Task: estimate the r2SCAN result for monoclinic Ni6RhZn2 (No. 12).
Answer: enthalpy of formation -0.09 eV per atom

Q: What does SCAN give for trigonal Pb2GeSi9 (No. 156)?
A: The enthalpy of formation is 0.25 eV per atom.

Q: What does r2SCAN give for CaRhGe (P4/nmm)?
A: The enthalpy of formation is -0.82 eV per atom.

Task: estimate the PBE+D3 result for rock-salt YN (No. 225).
Answer: enthalpy of formation -1.85 eV per atom
When it is measured, the formation enthalpy is -71.5 kcal/mol (fcc, 298 K).

Q: What does r²SCAN+rVV10 give for monoclinic Ti2SnO6 (No. 14)?
A: The enthalpy of formation is -2.89 eV per atom.

Q: What does r2SCAN give for Sr3Nb2CS4 (P2/m)?
A: The enthalpy of formation is -1.76 eV per atom.

Q: What does SevenNet-l3i5 (machine-learned potential) give for orthorhombic SnGaH5 (No. 71)?
A: The enthalpy of formation is 0.30 eV per atom.

Task: estimate the HSE06 result for orthorhombic Hf2ZrTaSi2 (No. 42).
Answer: enthalpy of formation -0.78 eV per atom

Task: estimate the r²SCAN+rVV10 result for a randomly substituted solid solution of GaTe0.636Se0.364 (No. 194).
Answer: enthalpy of formation -0.49 eV per atom

Task: estimate the r²SCAN+rVV10 result for rhombohedral Rb4Pu3HfSe8 (No. 166).
Answer: enthalpy of formation -1.74 eV per atom

Q: What does r²SCAN+rVV10 give for hexagonal MoNi3 (No. 194)?
A: The enthalpy of formation is 0.01 eV per atom.

Task: estimate the PET-MAD-S 1.6 (machine-learned potential) result for tetragonal CuInSe2 (No. 121).
Answer: enthalpy of formation -0.47 eV per atom
In the lab, CuInSe2 (I-42d) shows a formation enthalpy of -0.52 eV/atom.

Task: estimate the LDA result for Ba2AgSi (R3m).
Answer: enthalpy of formation -0.32 eV per atom

Q: What does PET-OMAD-S (machine-learned potential) give for Sc6GaN7 (I4/mmm)?
A: The enthalpy of formation is -1.80 eV per atom.

Task: estimate the r2SCAN result for monoclinic Ba2Pt2Au (No. 15).
Answer: enthalpy of formation -0.82 eV per atom

Task: estimate the HSE06+D3 result for wurtzite AlSb.
Answer: enthalpy of formation -0.17 eV per atom
Experiment gives AlSb (F-43m) a formation enthalpy of -50.2 kJ/mol, or -0.26 eV/atom.

Q: What does r2SCAN give for orthorhombic WFeP (No. 62)?
A: The enthalpy of formation is -0.28 eV per atom.

Task: estimate the r2SCAN result for hexagonal CsSc4SbS4 (No. 187).
Answer: enthalpy of formation -1.84 eV per atom

Q: What does r²SCAN+rVV10 give for tetragonal LaInBi2 (No. 123)?
A: The enthalpy of formation is -0.64 eV per atom.

Task: estimate the PET-OMat-S (machine-learned potential) result for FePt2B (Pnma).
Answer: enthalpy of formation -0.15 eV per atom

Q: What does r2SCAN give for trigonal MgPaUO6 (No. 163)?
A: The enthalpy of formation is -3.50 eV per atom.

Task: estimate the r2SCAN result for cubic LiZrCoSi (No. 215).
Answer: enthalpy of formation -0.40 eV per atom

Task: estimate the r2SCAN result for monoclinic Pd4In (No. 12).
Answer: enthalpy of formation -0.37 eV per atom

Task: estimate the r2SCAN result for Al4N3Sb (Pm).
Answer: enthalpy of formation -0.83 eV per atom